Nb6AlPb (space group Pm-3) by r2SCAN -> unit cell volume (8 atoms) 146.4 Å³, volume per atom 18.30 Å³
RhNi₇V₈ (space group Imm2) by PBEsol -> volume of the unit cell (32 atoms) 378.0 Å³, volume per atom 11.81 Å³
Mg₄SSe₂Te (space group Ama2) by PET-OMat-S (machine-learned potential) -> volume of the unit cell 885.4 Å³, number of formula units Z 4, volume per atom 27.67 Å³
Si3CO8 (space group C2) by PBEsol -> volume of the unit cell (Z = 2) 282.1 Å³, volume per atom 11.75 Å³
PtTeS₄ (space group P-1) by BEEF-vdW (remark: doubtful: it relaxed to a cell whose proportions differ from the given one's by over 8%) -> unit cell volume (6 atoms) 146.6 Å³
Pt₂HfS₅Te (space group Cm) by r2SCAN+D3(BJ) -> unit cell volume (18 atoms) 386.2 Å³
Tl2RhF6 (space group Fm-3m) by r2SCAN -> unit cell volume (Z = 4) 606.9 Å³
WSi₂C₃ (space group Imm2) by vdW-DF2 -> cell volume V 145.5 Å³, number of atoms in the cell 12, volume per atom 12.12 Å³